Simulation summary

GeILa (R-3m, #166) was studied in vdW-DF-cx, where its cell volume (hexagonal axes, Z = 6) equals 573.7 Å³.
CoNbPd2Si4 (Pm, #6) was studied in r2SCAN, where its cell volume (8 atoms) equals 112.3 Å³ and its volume per atom equals 14.04 Å³.